Zr₂MnOs₃ (R3̄m, rhombohedral)
functional: r²SCAN
ΔHf: -0.4 eV per atom

Sr₃Pd₇Sn₂ (R3̄m, rhombohedral)
functional: r²SCAN
bulk modulus B: 87 GPa

BaTb₂O₄ (Pnma, orthorhombic)
functional: HSE06
remark: 4f levels left out
computed direct gap Eg^dir: 4.72 eV

BaTiNiAs₂ (I4̄m2, tetragonal)
functional: r2SCAN-L
remark: doubtful: the gap is so narrow that the bands may be crossed or inverted
computed band gap: 0.1 eV

CoPd5Cu6 (Immm)
functional: r²SCAN
density of states at the Fermi level: 0.28 per eV per atom

Rh₅Zn₄Si (P4/mmm, tetragonal)
functional: r²SCAN
mean atomic volume: 13 A^3/atom

Sc₂Te₂O₆ClF (Pm, monoclinic)
functional: SevenNet-l3i5+D3(BJ) (machine-learned potential)
minimum optical phonon frequency ω_min at the Γ point (imaginary modes negative): 35.37 cm⁻¹

HgPtTeO6 (P-31c)
functional: r²SCAN
mh (∥ ab): 3.4 m0
c-axis hole effective mass: 3.6 m0

Ir3Cu (R-3m)
functional: r²SCAN
ρ × λ (worst axis): 8.98 ×10⁻¹⁶ Ω m²

TaPd₁₂In₃ (P4/mmm, tetragonal)
functional: r²SCAN
reflectivity (450 nm): 56 %
reflectivity (550 nm): 65 %
reflectivity (633 nm): 68 %
reflectivity (650 nm): 68 %

ZnAl₂SnN₄ (Pm, monoclinic)
functional: r²SCAN
minimum optical phonon frequency ω_min at the Γ point (imaginary modes negative): 115.8 cm⁻¹

HfZrCu₆ (Pmm2, orthorhombic)
functional: r²SCAN
reflectivity (450 nm): 50 %
reflectivity (550 nm): 49 %
reflectivity (633 nm): 53 %
reflectivity (650 nm): 54 %

Ag₂MgGeO₄ (I4̄, tetragonal), Al atom occupying a Mg lattice site (AlMg)
functional: DD-RSH-CAM
remark: further charges may be stable
transition level ε(0/+1) measured from the VBM: 3.36 eV
transition level ε(0/+1) measured down from the CBM: 0.05 eV

manganese(III) fluoride (P1̄, triclinic)
functional: r2SCAN+U
E above hull: 0.0 meV/atom
D_calc: 3.58 g cm⁻³
expt.: density 3.66 g/cm³ (triclinic, distorted rhombohedral, powder, X-ray diffraction)

InCrVF₆ (P312, trigonal)
functional: r2SCAN+U and HSE06
remark: signs depend on the cell's orientation
piezoelectric stress constant (e14): -0.02 C/m2
piezoelectric stress constant (e22): -0.10 C/m2

CaIn2S4 (Cccm), interstitial In, in the growth that favours it most
functional: r2SCAN with HSE06 band edges
remark: further charges may be stable
E_form (EF at midgap): 0.71 eV

CaPt2Al2 (P4/nmm)
functional: r²SCAN
EFG Vzz (Ca): 1.56 ×10²¹ V/m²
Ca-site field-gradient asymmetry parameter: 0.00
magnitude of e²qQ/h at the Ca site: 1.54 MHz
Ca NQR frequency ν_NQR (highest line): 0.330 MHz

NiRe2O8 (P-3m1)
functional: r2SCAN+U
ΔHf: -1.8 eV per atom

Sr₃Ga₃Ge₂SbO₁₄ (P321, trigonal), hole carriers
functional: r2SCAN with spin–orbit coupling
remark: The holes are so heavy that they may hop rather than move in bands, which the calculation assumes
thermopower at 900 K for a doping level of 1e+18 cm⁻³: 846 μV/K
thermopower at 900 K for a doping level of 1e+19 cm⁻³: 648 μV/K
thermopower at 900 K for a doping level of 1e+20 cm⁻³: 449 μV/K
thermopower at 900 K for a doping level of 1e+21 cm⁻³: 249 μV/K

MnCu₂Zn (P4/mmm, tetragonal), under biaxial strain of -1.5% in the (001) plane
functional: PBEsol+DMFT
largest long-lived d-shell local moment in the paramagnetic state: 3.203 Bohr magnetons
largest instantaneous d-electron local moment: 3.417 Bohr magnetons

Y2Ta2C3 (C2/m)
functional: r²SCAN
ΔHf: -0.6 eV per atom

a-Zr₀.₄₇Hf₀.₂₉Y₀.₁₉Ti₀.₀₅O₁.₉₁
functional: r2SCAN+rVV10
remark: a learned potential made the glass; this method failed its lab check; its conductivities tend to be low
thermal conductivity at 600 K from Allen-Feldman theory: 1.10 W/(m·K)

LuTa₃O₉ (Pnma, orthorhombic), T/K = 300
functional: r²SCAN
lattice component of thermal conductivity (κl): 4.1 W/(m·K)
lattice thermal conductivity κ_pure of isotopically pure material: 4.1 W/(m·K)
polycrystalline lattice thermal conductivity (100 nm grain size): 3.2 W/(m·K)
lattice thermal diffusivity αL: 1.5 mm²/s
volumetric specific heat at constant volume: 2.70 MJ/(m³ K)
mode-heat-capacity-weighted average anharmonic linewidth as a percentage of frequency: 2.4

CaCu₂O₄ (Pmna, orthorhombic), T/K = 300
functional: r²SCAN
κ-weighted median phonon group velocity for transport along the least conductive direction: 2.2 km/s
median lifetime of the phonons responsible for heat conduction along the hardest heat-flow direction: 14 ps

Na₂Li₂MgZnTe₄ (Cm, monoclinic), +2.4% uniaxial deformation along [010]
functional: PET-OMAD-S (machine-learned potential)
mean atomic volume: 27 A^3/atom

CoIn₂GeO₆ (R3, rhombohedral)
functional: r2SCAN+U and HSE06
C11: 319 GPa
C12: 163 GPa
C13: 101 GPa
C33: 226 GPa
C44: 63.9 GPa
C14: 14.4 GPa

K2PbVCl6 (P-1)
functional: r2SCAN+U+rVV10
magnetization M: 0.0 μB/atom

CrIr (Pnma, orthorhombic)
functional: r²SCAN
minimum Cr–Ir interatomic distance: 2.61 Å

Sn₂F₃Br (Cmcm, orthorhombic)
functional: LDA
remark: doubtful: it includes the strain energy of another functional's geometry
ΔHf: -2.1 eV per atom

ilmenite-type CuVO3 (R-3), (0001) surface
functional: r²SCAN
specific surface energy: 0.5 J/m2

LaCoTeO₆ (P312, trigonal), T/K = 600
functional: r2SCAN+U
cutoff frequency for 50% of the phonon heat transport: 78 cm⁻¹
cutoff frequency for 90% of the phonon heat transport: 285 cm⁻¹

AlCr₅Se₈ (F4̄3m, cubic)
functional: r²SCAN
avg. Bader vol. (Al): 6.9 Å³
avg. Bader vol. (Cr): 11.9 Å³
avg. Bader vol. (Se): 28.9 Å³